Simulation summary

Within r2SCAN+rVV10, Sb3SeBr4Cl3 (space group P3m1) is found to have a monolayer thickness between outermost atomic centers of 3.54 angstrom, a monolayer strain on release from the crystal of 0.0 %, an interlayer spacing in the crystal of 6.28 angstrom and a min. interlayer contact length of 3.70 angstrom.